DFT results

C9H14N3O10S3Tb (P-1) by r2SCAN+rVV10 => H–O nearest-neighbor distance 0.97 angstrom, H–C nearest-neighbor distance 1.09 angstrom, C–O nearest-neighbor distance 1.25 angstrom, N–C nearest-neighbor distance 1.33 angstrom, C–S nearest-neighbor distance 1.74 angstrom, Tb–O nearest-neighbor distance 2.33 angstrom
W₆VTi (P4/mmm, no. 123) by r²SCAN => V–W nearest-neighbor distance 2.71 angstrom, distance between nearest tungsten atoms 2.71 angstrom, Ti–W nearest-neighbor distance 2.73 angstrom
PtFeSc₂ (P4/mmm, no. 123) by r²SCAN => Sc–Fe nearest-neighbor distance 2.80 angstrom, Sc–Pt nearest-neighbor distance 2.83 angstrom
cuspidine-type Ga₂Pr₄O₉ by r²SCAN => Ga–O nearest-neighbor distance 1.81 angstrom, Pr–O nearest-neighbor distance 2.34 angstrom
BaAg2Se2 (P-3m1) by r2SCAN+rVV10 => Ag–Se nearest-neighbor distance 2.74 angstrom, Ba–Se nearest-neighbor distance 3.23 angstrom
RuLaGeSi (P2₁/m, no. 11) by r²SCAN => Ru–Si nearest-neighbor distance 2.38 angstrom, Ru–Ge nearest-neighbor distance 2.49 angstrom, La–Si nearest-neighbor distance 3.05 angstrom
PdNiGe₂ (Pmn2₁, no. 31) by r²SCAN => Pd–Ge nearest-neighbor distance 2.40 angstrom, Ni–Ge nearest-neighbor distance 2.42 angstrom
Ga₂Pd₃Hf (P3̄m1, no. 164) by r²SCAN => Pd–Ga nearest-neighbor distance 2.48 angstrom, Hf–Pd nearest-neighbor distance 2.73 angstrom
Cu₂LaCaSi₂ (P3̄m1, no. 164) by r²SCAN => Cu–Si nearest-neighbor distance 2.38 angstrom, Ca–Cu nearest-neighbor distance 3.13 angstrom, La–Si nearest-neighbor distance 3.19 angstrom
SrGe₇N₁₀ (Pc, no. 7) by r²SCAN => Ge–N nearest-neighbor distance 1.77 angstrom, Sr–N nearest-neighbor distance 2.58 angstrom
MgBiKSe₃ (P2₁/m, no. 11) by r2SCAN+rVV10 => Mg–Se nearest-neighbor distance 2.55 angstrom, Bi–Se nearest-neighbor distance 2.74 angstrom, K–Se nearest-neighbor distance 3.32 angstrom
Ca3B2S6 (C2/c) by r²SCAN => B–S nearest-neighbor distance 1.81 angstrom, Ca–S nearest-neighbor distance 2.86 angstrom
Hf2RuPd (Fm-3m) by r²SCAN => Hf–Pd nearest-neighbor distance 2.83 angstrom, Hf–Ru nearest-neighbor distance 2.83 angstrom
Y₅Sb₄S (I4/m, no. 87) by r2SCAN+rVV10 => Y–S nearest-neighbor distance 2.92 angstrom, Y–Sb nearest-neighbor distance 3.02 angstrom
C₁₅H₉BrClF₄IO₃ (P1̄, no. 2) by r2SCAN+rVV10 => H–O nearest-neighbor distance 0.99 angstrom, C–H nearest-neighbor distance 1.08 angstrom, C–O nearest-neighbor distance 1.22 angstrom, C–F nearest-neighbor distance 1.34 angstrom, distance between nearest carbon atoms 1.38 angstrom, C–Br nearest-neighbor distance 1.89 angstrom
parawollastonite (CaSiO₃) by r²SCAN => Si–O nearest-neighbor distance 1.59 angstrom, Ca–O nearest-neighbor distance 2.27 angstrom
Y2Rh2Si (C2/c) by r²SCAN => Rh–Si nearest-neighbor distance 2.44 angstrom, Y–Rh nearest-neighbor distance 2.87 angstrom
La₂BaGe₂S₈ (Cc, no. 9) by r2SCAN+rVV10 => Ge–S nearest-neighbor distance 2.19 angstrom, La–S nearest-neighbor distance 2.85 angstrom, Ba–S nearest-neighbor distance 3.07 angstrom
Ag2ZnBr4 (I-42m) by r2SCAN+rVV10 => Zn–Br nearest-neighbor distance 2.42 angstrom, Ag–Br nearest-neighbor distance 2.68 angstrom
C5H12N2O (C2/c) by r2SCAN+rVV10 => C–H nearest-neighbor distance 1.08 angstrom, C–O nearest-neighbor distance 1.24 angstrom, C–N nearest-neighbor distance 1.37 angstrom
ZnCa₃Ge₃ (C2/m, no. 12) by r²SCAN => Zn–Ge nearest-neighbor distance 2.56 angstrom, distance between nearest germanium atoms 2.58 angstrom, Ca–Ge nearest-neighbor distance 3.08 angstrom
AlGaZn (Amm2, no. 38) by r²SCAN => Zn–Ga nearest-neighbor distance 2.62 angstrom, Zn–Al nearest-neighbor distance 2.72 angstrom
Cu9Ag (P4/mmm) by r²SCAN => distance between nearest copper atoms 2.51 angstrom, distance between nearest silver atoms 2.61 angstrom
Ge₂Sb₂Te₅ (Cm, no. 8) by r2SCAN+rVV10 => Ge–Te nearest-neighbor distance 2.73 angstrom, Sb–Te nearest-neighbor distance 2.85 angstrom
NH₄Te₂ (I4̄2m, no. 121) by r2SCAN+rVV10 => N–H nearest-neighbor distance 1.03 angstrom, H–Te nearest-neighbor distance 2.88 angstrom
ScYAs (P4/nmm, no. 129) by r²SCAN => distance between nearest scandium atoms 2.91 angstrom, Sc–As nearest-neighbor distance 2.92 angstrom, Y–As nearest-neighbor distance 3.00 angstrom
OsCa₂IO₆ (C2/m, no. 12) by r²SCAN => Os–O nearest-neighbor distance 1.86 angstrom, I–O nearest-neighbor distance 2.15 angstrom, Ca–O nearest-neighbor distance 2.32 angstrom
ScPbRbBr₆ (P3̄1c, no. 163) by r2SCAN+rVV10 => Sc–Br nearest-neighbor distance 2.66 angstrom, Pb–Br nearest-neighbor distance 3.01 angstrom, Rb–Br nearest-neighbor distance 3.36 angstrom
InH₂ (P1, no. 1) by r2SCAN+rVV10 => distance between nearest hydrogen atoms 0.74 angstrom, distance between nearest indium atoms 3.12 angstrom
Pd₄ScSr₂Sb₃ (P4̄m2, no. 115) by r²SCAN => Pd–Sb nearest-neighbor distance 2.65 angstrom, Sc–Pd nearest-neighbor distance 2.73 angstrom, Sr–Sb nearest-neighbor distance 3.40 angstrom
Tc₂VO₈ (C2/m, no. 12) by r2SCAN+rVV10 => Tc–O nearest-neighbor distance 1.70 angstrom, V–O nearest-neighbor distance 1.94 angstrom
TlLiO₂ (I4₁/amd, no. 141) by r²SCAN => Tl–O nearest-neighbor distance 2.24 angstrom, Li–O nearest-neighbor distance 2.28 angstrom